DFT results

Q: What does r2SCAN+U shifted to the HSE06 gap give for MgFe4(PO4)4 (space group Pm)?
A: The calculated E_onset − Eg is 1.56 eV, the threshold energy for direct absorption of 10 per micrometer is 3.52 eV, the α_direct at λ = 589 nm is 0.00 per μm and the ideal solar cell efficiency η (thickness L = 0.5 μm, direct absorption) is 2.5 %.

Q: What does r2SCAN shifted to the HSE06 gap give for KNa₃O₅Tc (space group C2/m)?
A: The calculated E_onset − Eg is 0.06 eV, the threshold energy for direct absorption of 10 per micrometer is 2.89 eV, the α_direct at λ = 589 nm is 0.26 per μm and the ideal solar cell efficiency η (thickness L = 0.5 μm, direct absorption) is 11.0 %.

Task: estimate the r2SCAN shifted to the HSE06 gap result for BaGeIrO₆ (space group P312).
Answer: calculated E_onset − Eg 0.08 eV, threshold energy for direct absorption of 10 per micrometer 2.02 eV, α_direct at λ = 589 nm 12 per μm and ideal solar cell efficiency η (thickness L = 0.5 μm, direct absorption) 26.4 %

Task: estimate the r2SCAN+rVV10 shifted to the HSE06 gap result for BiNa₃Sb₂Sr₃ (space group P6̄2m).
Answer: calculated E_onset − Eg 0.28 eV, threshold energy for direct absorption of 10 per micrometer 2.11 eV, α_direct at λ = 589 nm 9.9 per μm and ideal solar cell efficiency η (thickness L = 0.5 μm, direct absorption) 25.8 %

Q: What does r2SCAN+rVV10 shifted to the HSE06 gap give for Tl2MnZr2Se6 (space group C2/m)?
A: The calculated E_onset − Eg is 0.34 eV, the threshold energy for direct absorption of 10 per micrometer is 1.87 eV, the α_direct at λ = 589 nm is 21 per μm and the ideal solar cell efficiency η (thickness L = 0.5 μm, direct absorption) is 23.3 %.

Task: estimate the r2SCAN shifted to the HSE06 gap result for Cd₂ClP₃ (space group C2/c).
Answer: calculated E_onset − Eg 0.63 eV, threshold energy for direct absorption of 10 per micrometer 2.99 eV, α_direct at λ = 589 nm 0.00 per μm and ideal solar cell efficiency η (thickness L = 0.5 μm, direct absorption) 9.1 %

Q: What does r2SCAN+rVV10 shifted to the HSE06 gap give for CeRbSe₄ (space group P4/nbm)?
A: The calculated E_onset − Eg is 0.66 eV, the threshold energy for direct absorption of 10 per micrometer is 2.25 eV, the α_direct at λ = 589 nm is 0.00 per μm and the ideal solar cell efficiency η (thickness L = 0.5 μm, direct absorption) is 11.2 %.

Task: estimate the r2SCAN shifted to the HSE06 gap result for Ni₃Rb₂Se₄ (space group Fddd).
Answer: calculated E_onset − Eg 0.46 eV, threshold energy for direct absorption of 10 per micrometer 2.59 eV, α_direct at λ = 589 nm 0.081 per μm and ideal solar cell efficiency η (thickness L = 0.5 μm, direct absorption) 14.2 %

Q: What does r2SCAN+rVV10 shifted to the HSE06 gap give for AgTe₂Y (space group P2₁/c)?
A: The calculated E_onset − Eg is 0.30 eV, the threshold energy for direct absorption of 10 per micrometer is 2.14 eV, the α_direct at λ = 589 nm is 8.0 per μm and the ideal solar cell efficiency η (thickness L = 0.5 μm, direct absorption) is 26.3 %.

Task: estimate the r2SCAN+rVV10 shifted to the HSE06 gap result for LiPr₂RbS₄ (space group Cmcm) (remark: 4f levels left out).
Answer: calculated E_onset − Eg 0.43 eV, threshold energy for direct absorption of 10 per micrometer 3.39 eV, α_direct at λ = 589 nm 0.00 per μm and ideal solar cell efficiency η (thickness L = 0.5 μm, direct absorption) 4.0 %

Q: What does r2SCAN shifted to the HSE06 gap give for AlIn₂P₃ (space group I4̄m2)?
A: The calculated E_onset − Eg is 0.06 eV, the threshold energy for direct absorption of 10 per micrometer is 3.06 eV, the α_direct at λ = 589 nm is 0.39 per μm and the ideal solar cell efficiency η (thickness L = 0.5 μm, direct absorption) is 18.4 %.

Q: What does r2SCAN shifted to the HSE06 gap give for RhS₂ (space group Pnma)?
A: The calculated E_onset − Eg is 0.45 eV, the threshold energy for direct absorption of 10 per micrometer is 1.75 eV, the α_direct at λ = 589 nm is 27 per μm and the ideal solar cell efficiency η (thickness L = 0.5 μm, direct absorption) is 20.0 %.